Computed values

DFT-r2SCAN run on BeCdPb2As4 (I-4) finished: cell volume V = 424.4 Å³, number of atoms in the cell = 16